First-principles data

La3RhO6 (space group No. 148) was studied in r2SCAN meta-GGA, where its volume of the unit cell (hexagonal axes) equals 928.8 Å³ and its number of formula units Z equals 6. Within SevenNet-0 (machine-learned potential), HfNbRu2Mo4 (space group P4/mmm) is found to have a volume of the conventional unit cell of 130.0 Å³ and a number of formula units Z of 1. Within r2SCAN meta-GGA, Ce3ZrO8 (space group No. 12) is found to have a cell volume V of 306.7 Å³ and a number of formula units Z of 2. Within GFN1-xTB (tight binding), PbSi8C (space group No. 160) is found to have a unit cell volume (hexagonal axes) of 637.5 Å³ and a number of atoms in the cell of 30. La6ZnGa5 (space group No. 71) was studied in r2SCAN meta-GGA, where its cell volume V equals 644.6 Å³, its number of formula units Z equals 2 and its volume per atom equals 26.86 Å³. full-Heusler Ba2AuSb was studied in GGA-PBEsol, where its conventional cell volume (Z = 4) equals 532.6 Å³. Within SevenNet-l3i5+D3(BJ) (machine-learned potential), SnSiGe2O8 (space group Immm) is found to have a volume of the conventional unit cell of 235.7 Å³ and a number of formula units Z of 2. WC-type tantalum carbide was studied in GGA-PBEsol, where its unit-cell volume (Z = 1) equals 22.63 Å³. Within PET-OMAD-S (machine-learned potential), CuHg2GaS4 (space group I-4) is found to have a volume of the conventional unit cell of 343.5 Å³ and a number of atoms in the cell of 16. BiSc2N3 (space group No. 71) was studied in PET-MAD-S 1.6+D3(BJ) (machine-learned potential), where its unit cell volume (Z = 2) equals 155.0 Å³ and its volume per atom equals 12.92 Å³. Within r²SCAN+rVV10, Ga2Ge4O10(O2) (space group No. 2) is found to have a unit cell volume (Z = 1) of 238.0 Å³. Within GGA-PBE, anatase hafnium oxide (space group No. 141) is found to have a unit cell volume of 171.9 Å³, a number of formula units Z of 4 and a volume per atom of 14.32 Å³. Mn2VPN4 (space group No. 4) was studied in r2SCAN meta-GGA, where its unit cell volume equals 176.3 Å³, its number of atoms in the cell equals 16 and its volume per atom equals 11.02 Å³. Hf7WO16 (space group No. 1) was studied in r2SCAN meta-GGA, where its unit-cell volume (24 atoms) equals 264.7 Å³. Pb3SiSe (space group No. 74) was studied in GGA-PBEsol, where its unit cell volume equals 592.3 Å³ and its number of atoms in the cell equals 20. Within GGA-PBE, bismuth oxyfluoride (space group No. 129) is found to have a cell volume V (6 atoms) of 82.68 Å³ and a volume per atom of 13.78 Å³. Within HSE06+D3(BJ), C4Cl3CoO4Pb (space group R3) is found to have a cell volume V (hexagonal axes, 39 atoms) of 794.3 Å³. PtNiSi (space group I-4m2) was studied in GGA-PBE, where its unit cell volume equals 85.23 Å³ and its number of formula units Z equals 2. Within GGA-PBEsol, NiPtCu6 (space group No. 129) is found to have a unit cell volume (Z = 2) of 187.3 Å³ and a volume per atom of 11.71 Å³. Within r2SCAN meta-GGA, FeReN2 (space group No. 194) is found to have a volume of the unit cell of 79.20 Å³, a number of formula units Z of 2 and a volume per atom of 9.900 Å³. MoWN2 (space group No. 187) was studied in PET-OMat-S (machine-learned potential), where its volume of the conventional unit cell equals 123.4 Å³, its number of formula units Z equals 3 and its volume per atom equals 10.29 Å³. Within GFN1-xTB (tight binding), ordered CuBr0.5I0.5 (space group No. 160) is found to have a volume of the unit cell (hexagonal axes) of 326.8 Å³ and a number of atoms in the cell of 12. Within r2SCAN meta-GGA, Cu9Mg2GaSn4Te16 (space group No. 81) is found to have a unit cell volume of 934.1 Å³, a number of atoms in the cell of 32 and a volume per atom of 29.19 Å³. YAlN2 (space group No. 115) was studied in GGA-PBE, where its unit-cell volume (4 atoms) equals 56.95 Å³. Within MACE-MPA-0 (machine-learned potential), FePtNi6 (space group No. 123) is found to have a unit cell volume of 93.72 Å³ and a number of formula units Z of 1. Within Tersoff (force field), silicon carbide (space group No. 156) is found to have a volume of the unit cell (10 atoms) of 103.6 Å³ and a volume per atom of 10.36 Å³. Within HSE12s, MgRh5 (space group No. 155) is found to have a cell volume (hexagonal axes) of 246.7 Å³, a number of atoms in the cell of 18 and a volume per atom of 13.70 Å³. Within PBE+D3(BJ), MoReS2Te2 (space group No. 187) is found to have a conventional cell volume (6 atoms) of 124.7 Å³. Within GGA-PBEsol, Co4Ni3Pd (space group No. 187) is found to have a volume of the conventional unit cell of 87.75 Å³ and a number of atoms in the cell of 8. LiNbO3-type ZnGeO3 (space group R3c) was studied in DFT-LDA, where its unit-cell volume (hexagonal axes) equals 283.2 Å³ and its number of formula units Z equals 6. Within r2SCAN meta-GGA, Fe2Co3Ir7 (space group Cmmm) is found to have a cell volume of 315.9 Å³ and a number of atoms in the cell of 24. HfZr2Pd4As4 (space group No. 6) was studied in DFT-LDA, where its volume of the unit cell (Z = 1) equals 189.8 Å³.